Computed values

Q: What does r2SCAN+D3(BJ) give for ScAuP2Se6 (#163)?
A: The cell volume is 479.6 Å³, the number of atoms in the cell is 20 and the volume per atom is 23.98 Å³.

Task: estimate the r2SCAN result for ZnTi(BO3)2 (#14).
Answer: unit cell volume 187.6 Å³ and number of formula units Z 2